DFT results

Zr4Rh4Si7 (I4/mmm); r²SCAN; volume of the conventional unit cell (60 atoms) 927.0 Å³; volume per atom 15.45 Å³
matlockite-type BiIO; r²SCAN+rVV10; volume of the conventional unit cell 147.2 Å³; number of formula units Z 2